{"formula": "ordered Sr0.8Ca0.2O", "sg": "I4/m, No. 87", "case": "small hole polaron", "xc": "r2SCAN", "E_trap [eV]": 0.42, "E_t − E_v [eV]": 1.40, "lattice distortion energy [eV]": 0.98}
{"formula": "CaS3O10", "sg": "P2_1/c, No. 14", "xc": "r2SCAN", "K/μ": 1.60, "longitudinal wave speed c_L [km s⁻¹]": 4.73, "transverse wave speed c_T [km s⁻¹]": 2.76, "mean acoustic wave velocity [km s⁻¹]": 3.06, "Debye temperature θ_D [K]": 381, "minimum phonon thermal conductivity [W/mK]": 0.99}
{"formula": "MnGa2SeS3", "sg": "P1, No. 1", "xc": "r2SCAN", "E_above_hull [meV atom⁻¹]": 3, "E_coh [eV/atom]": 3.78, "ρ_calc [g/cc]": 3.86}
{"formula": "K2EuSiSe5", "sg": "P21/c", "xc": "HSE06", "spin magnetic moment of Eu [μ_B]": 6.93}
{"formula": "ScMoO4", "sg": "Pbcn, No. 60", "case": "at 600 K", "xc": "r2SCAN+U", "phonon frequency below which 50% of the heat is carried for a grain size of 100 nm [cm-1]": 93, "phonon frequency below which 90% of the heat is carried for a grain size of 100 nm [cm-1]": 247}
{"formula": "Pt2In3", "sg": "P-3m1, No. 164", "xc": "vdW-DF-cx", "ρ_calc [g/cc]": 12.23, "energy relative to competing phases [meV atom⁻¹]": -6, "density of states at the Fermi level [per eV per atom]": 0.23}
{"formula": "Sr9In4", "sg": "I4/m, No. 87", "xc": "r2SCAN", "elastic constant C16 [GPa]": -1.6}
{"formula": "Sc3ZrSi8", "sg": "Pmm2", "xc": "r2SCAN", "elastic constant C44 [GPa]": 90.9, "elastic constant C55 [GPa]": 101, "elastic constant C66 [GPa]": 116}
{"formula": "VMn4B3", "sg": "I4/mcm, No. 140", "case": "double counting: fixed, bands: r2scan, kelvin: 600", "xc": "r2SCAN+DMFT at 600 K with a fixed double counting, paramagnetic", "PM-state E_gap (DMFT) [eV]": 0.0, "largest long-lived local moment along one axis in paramagnetic DMFT [μ_B]": 0.73, "largest DMFT instantaneous on-site magnetic moment (z component) [μ_B]": 2.04}
{"formula": "Mg2Ir3Si", "sg": "Cmmm, No. 65", "xc": "r2SCAN", "real part of the dielectric constant at a wavelength of 633 nm": 1.1, "ε_2 at 633 nm": 16}
{"formula": "Sr2NiH4", "sg": "Pmmn, No. 59", "xc": "r2SCAN", "m_h* (∥ a) [m_0]": 1.2, "hole eff. mass (b direction) [m_0]": 2.0, "c-axis hole mass m_h,c [m_0]": 14}
{"formula": "ordered SiS1.5Se0.5", "sg": "Cm, No. 8", "case": "substitutional arsenic impurity at the sulfur site (site 2 of 3), 1 in 24", "xc": "PET-OMat-S+D3(BJ) (machine-learned potential)", "energy of substitution [eV]": 2.17}
{"formula": "delafossite RhPdO2", "case": "-3% uniaxial strain along [11-20]", "xc": "PET-OMat-S (machine-learned potential)", "lowest optical phonon frequency at Γ (imaginary shown as negative) [cm-1]": 131.8}
{"formula": "K3LaBr6(11-20) surface", "sg": "R-3, No. 148", "case": "4.1 Å film", "xc": "PBEsol", "calculated bandgap energy [eV]": 2.53}
{"formula": "La2Rh4Si4ON", "sg": "P4/mmm, No. 123", "case": "1 + 1 superlattice", "xc": "optB88-vdW", "density of states N(E) averaged over approximately E_F ± 0.4 eV [states/eV per atom]": 0.410}
{"formula": "La5CoIn2", "sg": "Pbam, No. 55", "xc": "r2SCAN", "g(E_F) [per eV per atom]": 0.88}